Simulation summary

DFT-r2SCAN predicts that Ba$_{5}$Re$_{3}$O$_{15}$(NO$_{3}$) (P6$_{3}$cm) has an E$_{hull}$ of 0.0 meV/atom, a cohesion energy of 5.60 eV/atom, a ρ of 6.06 g/cm3 and a spin-orbit-corrected formation energy per atom of -2.307 eV/atom.
DFT-r2SCAN gives YFe$_{2}$GaC (Cmcm) a principal component of the electric field gradient at the yttrium site of 4.95 ×10²¹ V/m², an Y quadrupolar asymmetry parameter η$_{Q}$ of 0.09, a principal component of the electric field gradient at the iron site of 3.86 ×10²¹ V/m², a Fe quadrupolar asymmetry parameter η$_{Q}$ of 0.94, a principal component of the electric field gradient at the gallium site of 6.62 ×10²¹ V/m² and a Ga quadrupolar asymmetry parameter η$_{Q}$ of 0.77.
r2SCAN+rVV10 predicts that a-Sb$_{36}$Te$_{38}$Se$_{26}$ (remark: a learned potential made the glass) has a mass density of 5.64 g/cm3.
r2SCAN+rVV10 gives BaCoSi (P4/nmm) a mean atomic volume of 25.3 Å³ per atom.
DFT-r2SCAN predicts that BaSrSi (Pnma) has a shear modulus of 12.4 GPa, an elastic modulus (E) of 31.6 GPa, a Poisson ratio of 0.28, a ρ of 3.85 g/cm3, a bulk modulus −V(∂P/∂V) of 23.6 GPa and a Ranganathan–Ostoja-Starzewski anisotropy index of 0.55.
DFT-PBEsol predicts that Cd3Pt4In (I4/mmm) has an electronic density of states near the Fermi level (within about 0.2 eV) of 0.260 states/eV per atom, a Voigt–Reuss–Hill shear modulus of 59.01 GPa, an isotropic Young's modulus in the Voigt–Reuss–Hill (VRH) scheme of 158.6 GPa, a stiffness matrix element C11 of 226.1 GPa, a stiffness matrix element C12 of 134.7 GPa and a stiffness matrix element C13 of 143.0 GPa.
r2SCAN+D3(BJ) predicts that NbCdBr$_{4}$ (C2/m) (keeping the NbCdI$_{4}$ lattice) has a wavenumber of the lowest-lying optical phonon at the Brillouin zone centre (negative if imaginary) of 42.04 cm-1.
DFT-r2SCAN gives Cs$_{2}$NaGdH$_{2}$F$_{4}$ (P$\bar{3}$m1) a bulk modulus K of 29 GPa.
MACE-MPA-0+D3(BJ) (machine-learned potential) gives Li$_{2}$AgI$_{3}$ (Cmc2$_{1}$) a Voigt–Reuss–Hill shear modulus of 3.77 GPa, an isotropic Young's modulus in the Voigt–Reuss–Hill (VRH) scheme of 10.65 GPa, a maximum zone-centre phonon frequency ω$_{max}$ of the modelled cell of 307.8 cm-1, an energy relative to the composition-weighted average of AgI and LiI in their P63mc forms of 3.846 meV/atom, a VRH Poisson's ratio of 0.414 and a longitudinal wave velocity of the polycrystalline aggregate of 2.445 km/s.
r2SCAN+rVV10 gives a-Ge$_{12}$Sn$_{11}$Te$_{39}$Se$_{38}$ (remark: a learned potential made the glass; its conductivities tend to be high) a 300 K min. thermal conductivity (Cahill-Pohl) of 0.25 W/(m·K), a Cahill-Pohl minimum thermal conductivity at high temperature of 0.25 W/(m·K), a longitudinal acoustic velocity of 2.24 km/s and a shear wave velocity of 1.19 km/s.
r2SCAN+rVV10 with HSE06 band edges gives a F-for-Se substitution (FSe) in CuP$_{2}$Se (Pbca) a (+/-) transition level above the valence band of 0.46 eV and a (+/-) transition level below the conduction band of 1.00 eV.
r2SCAN+rVV10 gives Ga$_{2}$SnTe (I$\bar{4}$2d) (temp. 600 K) a phonon thermal conductivity of 4.2 W/(m·K), a κ$_{L}$ (isotopically pure) of 4.2 W/(m·K), a lattice thermal conductivity at a grain size of 100 nm of 2.3 W/(m·K), a lattice contribution to the thermal diffusivity of 3.0 mm²/s, a volumetric specific heat at constant volume of 1.39 MJ/(m³ K) and a heat-capacity-weighted phonon–phonon linewidth in per cent of frequency of 3.0.
DFT-r2SCAN gives a (001)-oriented surface of ThOTe (P4/nmm) a VBM depth below vacuum of 5.85 eV.
DFT-r2SCAN predicts that a (101)-oriented surface of Sr$_{2}$FeO$_{4}$ (I4/mmm) (terminated by half a layer of FeO over O) has an E$_{surf}$ of 1.39 J/m^2.
DFT-r2SCAN gives half-Heusler YNiBi (F-43m) a frequency of the strongest Raman-active phonon of 148 cm-1, a Raman peak area percent (strongest line) of 91, a differential Raman cross section per unit volume of the strongest line of 45000 ×10⁻⁹ per cm per sr, a Raman efficiency (total) of 50000 ×10⁻⁹ per cm per sr and an average electronic dielectric constant of 19.65.
r2SCAN + SOC predicts that electrons as charge carriers in AsSeS (P2$_{1}$) (remark: The undoped crystal's own electrons and holes change the coefficient by 10 μV/K or more up to 10¹⁸ per cm³ at 900 K, and the second set's often at heavier doping and lower temperature too. Those values hang on the gap, and on giving electrons and holes the same relaxation time. r2SCAN usually makes a gap too narrow. HSE06 gives these bands a gap of 1.90 eV) has a maximum PF/τ at room temperature of 12 ×10¹⁰ W/(m K² s), a maximum PF/τ at 600 K of 23 ×10¹⁰ W/(m K² s) and a maximum PF/τ at 900 K of 29 ×10¹⁰ W/(m K² s).